[vdW-DF-cx] Ba6Al4(B6O13)(B6O14)(BO3)2 (P-1): volume of the unit cell = 1422 Å³, number of atoms in the cell = 114
[DFT-r2SCAN] CsAuS (Cmcm): volume of the unit cell (12 atoms) = 408.8 Å³, volume per atom = 34.07 Å³
[r²SCAN+rVV10] Pb(SH)Br (C2/m): volume of the unit cell = 374.2 Å³, number of formula units Z = 4
[r²SCAN+U] CuTa2(P2O7)3 (P21/c): volume of the unit cell = 788.4 Å³, number of atoms in the cell = 60
[DFT-r2SCAN] Mg2Sc2Ti (Fmmm): volume of the unit cell (20 atoms) = 441.2 Å³
[DFT-r2SCAN] NaAg2ScCl6 (R-3): volume of the unit cell (hexagonal axes, 30 atoms) = 718.4 Å³
[DFT-r2SCAN] VNbCSn (P-3m1): volume of the unit cell = 117.9 Å³, number of atoms in the cell = 8, volume per atom = 14.74 Å³
[DFT-r2SCAN] Ti6CuGa (Pmna): volume of the unit cell (16 atoms) = 251.5 Å³
[MACE-MPA-0 (machine-learned potential)] FeSi-type osmium monosilicide: volume of the unit cell = 107.6 Å³, number of formula units Z = 4
[DFT-PBEsol] Zn2HfO4 (Pbam): volume of the unit cell (Z = 2) = 162.6 Å³
[DFT-r2SCAN] HfZr3O8 (Amm2): volume of the unit cell (24 atoms) = 269.1 Å³
[r²SCAN+U] Rb2NiF6 (Fm-3m): volume of the unit cell = 594.4 Å³, number of atoms in the cell = 36
[PET-OMat-S (machine-learned potential)] Y3N2 (R-3m): volume of the unit cell (hexagonal axes, 15 atoms) = 278.3 Å³
[DFT-PBEsol] SnGe3SSe3 (I4mm): volume of the unit cell = 357.5 Å³, number of atoms in the cell = 16
[DFT-r2SCAN] HfTa5C5 (C2/m): volume of the unit cell = 267.1 Å³, number of formula units Z = 2, volume per atom = 12.14 Å³
[DFT-PBEsol] NiCu2Sn4 (R-3m): volume of the unit cell (hexagonal axes) = 401.8 Å³, number of formula units Z = 3
[DFT-r2SCAN] SrCaGa4O8 (Imm2): volume of the unit cell = 378.0 Å³, number of atoms in the cell = 28
[DFT-r2SCAN] MnNi7 (Fm-3m): volume of the unit cell (Z = 4) = 346.7 Å³
[DFT-r2SCAN] SmAg4In (F-43m): volume of the unit cell (Z = 4) = 488.2 Å³
[r²SCAN+rVV10] scandium dodecaboride (Fm-3m): volume of the unit cell (Z = 4) = 404.0 Å³
[MACE-MPA-0 (machine-learned potential)] HgIrO3 (Cmcm): volume of the unit cell = 278.6 Å³, number of formula units Z = 4
[DFT-r2SCAN] RuOsP8 (P21): volume of the unit cell = 315.2 Å³, number of formula units Z = 2
[MACE-MPA-0 (machine-learned potential)] PbIn2O4 (Fd-3m): volume of the unit cell (56 atoms) = 897.7 Å³, volume per atom = 16.03 Å³
[DFT-PBEsol] Ti3TaRu3Co (P4mm): volume of the unit cell = 112.9 Å³, number of formula units Z = 1